First-principles data

When GaLa$_{4}$MgZn$_{2}$ in R-3m, no. 166 is calculated with r²SCAN, the 5d-projected local density of states at the Fermi level per eV per lanthanum atom is 1.46, the 4f-projected local density of states at the Fermi level per eV per lanthanum atom is 0.16, the 3d-projected local density of states at the Fermi level per eV per zinc atom is 0.014, the 4s-projected local density of states at the Fermi level per eV per gallium atom is 0.027 and the 4p-projected local density of states at the Fermi level per eV per gallium atom is 0.77.
When MgSb$_{2}$Sr$_{2}$ in Cmc2$_{1}$, no. 36 (-2.4% uniaxial strain parallel to [001]) is calculated with PET-MAD-S 1.6 (machine-learned potential), the lowest zone-centre optic mode frequency (negative when imaginary) is 61.82 cm-1.
When YAgS2 in P3m1 is calculated with r²SCAN (remark: signs depend on the cell's orientation), the piezo constant e15 is 0.35 C/m2, the piezo constant e22 is -0.38 C/m2, the piezo constant e31 is 0.06 C/m2 and the piezo constant e33 is -0.19 C/m2.
When the CoInTi$_{2}$(100) surface in C2/m, no. 12 (12.3 Å thick) is calculated with BEEF-vdW, the workfunction is 3.17 eV.
We ran r²SCAN on Si3CSn2 in Imm2 (+1.5% biaxial strain in the (100) plane) and found that its lowest zone-centre optic mode frequency (negative when imaginary) is 66.77 cm-1.
When amorphous Si$_{0.51}$Al$_{0.49}$O$_{1.255}$N$_{0.334}$ is calculated with a learned potential, the mass per unit volume is 2.712 g/cm³, the atomic number density ρ$_{0}$ is 80.852 atoms/nm³ and the mean cation co-ordination number is 4.147.
We ran r2SCAN and HSE06 on N$_{2}$NiSr$_{2}$ in I4/mmm, no. 139 and found that its high-frequency dielectric constant is 5.52, its ionic part of the relative permittivity is 9.20, its refractive index (RI) is 2.35, its birefringence Δn is 0.424, its R (below E$_{g}$) is 0.162 and its optical polarizability is 13.0 Å³ per formula unit.
We ran r2SCAN+rVV10 on Ba$_{2}$NpRbS$_{5}$ in Immm, no. 71 and found that its NN Np–S separation is 2.57 Å, its NN Ba–S separation is 3.09 Å and its NN Rb–S separation is 3.76 Å.